Q: What does a learned potential, on a structure that the potential relaxed and DFT didn't give for Zr$_3$Ta$_6$PbSnC$_7$ in R3m, #160?
A: The volume by a learned potential, on a structure that it relaxed and DFT didn't is 13.88 Å³ per atom, the formation energy by a learned potential, on a structure that it relaxed and DFT didn't is -0.742 eV per atom and the energy above rivals by a learned potential, on a structure that it relaxed and DFT didn't is 51 meV per atom.